Calculated properties

With r2SCAN's bands fitted to HSE06's (with spin-orbit coupling), we obtain for Ga₂GeI₂ [I4̄m2, #119] (temperature: 300, bands: hse06, carriers: holes, doping: 19) a band gap of the bands used, in HSE06 with spin-orbit coupling of 1.50 eV. Calculations on MoSeS [P-3m1] (temperature: 300, bands: hse06, carriers: holes, doping: 19) with r2SCAN's bands fitted to HSE06's (with spin-orbit coupling) yield a band gap of the bands used, in HSE06 with spin-orbit coupling of 1.00 eV.